Calculated properties

[r2SCAN] Hf₈Tl₃PbC₄ (hafnium thallium lead carbide) [R3̄m]: unit cell volume (hexagonal axes) = 853.9 Å³, number of formula units Z = 3
[r2SCAN] Rb4ZnHgCl8 [Pm]: unit cell volume (14 atoms) = 451.3 Å³
[PBEsol] ordered Li₄In₂Al₀.₅Ga₀.₅As [C2/m]: unit cell volume = 553.4 Å³, number of atoms in the cell = 32, volume per atom = 17.29 Å³
[r²SCAN+SOC] Pb₂Zn₅S₅Te₂ [R3m]: unit cell volume (hexagonal axes, Z = 3) = 1088 Å³